DFT results

formula  space group  case  theory  remark  result  expt.
MoCoGa  I4mm  -  r2SCAN meta-GGA  -  real part of the dielectric constant at a wavelength of 633 nm 5.1; imaginary part of the dielectric function at 633 nm 31  -
Cu2InAlTe4  I-4  -  r2SCAN + spin-orbit coupling  The undoped crystal's own electrons and holes change the coefficient by 10 μV/K or more up to 10¹⁸ per cm³ at 900 K, and the second set's often at heavier doping and lower temperature too. Those values hang on the gap, and on giving electrons and holes the same relaxation time. r2SCAN usually makes a gap too narrow. HSE06 gives these bands a gap of 1.34 eV  thermoelectric power of the undoped crystal at 600 K with density-of-states scattering -522 μV/K; thermoelectric power of the undoped crystal at 900 K with density-of-states scattering -301 μV/K  -
tetragonal ordered ZnTe₀.₅Se₀.₅  I4̄2d  point defect Te_Zn  r2SCAN+rVV10 with HSE06 band edges  -  ε(+2/+1) − E_v 0.21 eV; E_c − ε(+2/+1) 2.07 eV; ε(+1/0) − E_v 0.75 eV; E_c − ε(+1/0) 1.53 eV; ε(0/−1) − E_v 1.52 eV; E_c − ε(0/−1) 0.76 eV  -
K2AgSb  Cmcm  -  r2SCAN+rVV10 and r2SCAN  -  effective longitudinal optical phonon frequency 15 meV  -
Cd2Fe3Si  R-3m  +2.4% biaxial strain in the (0001) plane  DFT-LDA  doubtful  energy difference ΔE with respect to the unstrained lattice 12.51 meV per atom  -
orthorhombic Ni₅BaSb₃  Cmcm  -  r2SCAN meta-GGA  -  calculated E_g (with SOC) 0.00 eV  -
tetragonal Nb₂SrRbO₆  P4/mmm  -  r2SCAN, from the Fermi surface  -  ⟨ħω_p⟩ 3.80 eV  -
cubic RuYNaH₆  F4̄3m  point defect V_H  r2SCAN with HSE06 band edges  -  ε(+1/0) − E_v 1.86 eV; E_c − ε(+1/0) 2.08 eV; ε(0/−1) − E_v 3.24 eV; E_c − ε(0/−1) 0.71 eV  -
triclinic C₁₃H₁₈N₆O  P1̄  -  r2SCAN+rVV10  -  calculated E_g 3.07 eV  -
hexagonal AgMgBa  P6̄2m  -  r2SCAN meta-GGA  -  reflectivity (450 nm) 50 %; reflectivity (550 nm) 63 %; reflectivity (633 nm) 67 %; reflectivity (650 nm) 67 %  -
amorphous Ti61Bi39 oxide  -  -  r2SCAN+rVV10  a learned potential made the glass; this method failed its lab check; its conductivities tend to be low  harmonic (Allen-Feldman) thermal conductivity at 100 K 0.372 W/m·K; harmonic (Allen-Feldman) thermal conductivity at 150 K 0.537 W/m·K; harmonic (Allen-Feldman) thermal conductivity at 200 K 0.660 W/m·K; harmonic (Allen-Feldman) thermal conductivity at 250 K 0.748 W/m·K; harmonic (Allen-Feldman) thermal conductivity at 400 K 0.891 W/m·K; harmonic (Allen-Feldman) thermal conductivity at 500 K 0.936 W/m·K  -
TaSe2  R3m  at 6 GPa  HSE06+D3(BJ)  -  electronic density of states near the Fermi level (within about 0.2 eV) 0.579 states/eV per atom; average v_F 3.889 10⁵ m/s  -
tetragonal ordered Mg₀.₅Zn₀.₅Te  I4̄2d  point defect Hᵢ  r2SCAN+rVV10, against HSE06's band edges  -  donor ionisation energy (E_C − E_D) 1.64 eV; acceptor ionisation energy (E_A − E_V) 1.15 eV; deepest defect transition level, from the nearer of the VBM and CBM 1.15 eV; formation energy of H_i⁺ at the VBM 0.89 eV  -
MnIn2F6  P-1  -  r2SCAN+U  without LO-TO splitting  highest optical phonon frequency at Γ 476 1/cm  -
chalcopyrite cadmium germanium arsenide  -  -  PBE0  -  elastic constant C33 85.4 GPa; elastic constant C44 44.5 GPa; elastic constant C66 41.8 GPa  C33 = 86.6 GPa (single crystal), C44 = 43.2 GPa (single crystal), C66 = 42.3 GPa (single crystal)
sapphire (alumina)  -  Ga_Al-Ca_Al complex  HSE06 hybrid DFT  some electrons of Ca_Al–Ga_Al(-3) may be the host's own; shallow levels aren't counted  minimum stable charge -3 e  -